Simulation summary

PET-OMAD-S (machine-learned potential) gives AlBAs2 (space group P-4m2) a S(298.15 K) of 92.96 J/(mol K).

PBEsol, quasi-harmonic to first order, at constant pressure, with the electrons' part, if any predicts that LaOs4As12 (space group Im-3) has a Cp at room temperature (PBEsol) of 406 J/(mol K).

a learned potential, harmonic, at constant volume, on a structure that the potential relaxed and DFT didn't predicts that KNaSn2O3 (space group R32) has a harmonic heat capacity at 298 K by a learned potential of 151.2 J/(mol K).

PET-OMat, quasi-harmonic to first order, at constant pressure, on a structure that the potential relaxed and DFT didn't gives Tb2Re2C3 (space group C2/m) a constant-pressure heat capacity at room temperature from a machine-learning potential of 139.3 J/(mol K).